First-principles data

[r2SCAN+rVV10] melt-quenched amorphous lanthanum scandium oxide (Sc/(La+Sc) = 0.24) (remark: a learned potential made the glass): harmonic heat capacity (500 K) = 0.416 J/(g K), harmonic heat capacity (600 K) = 0.424 J/(g K)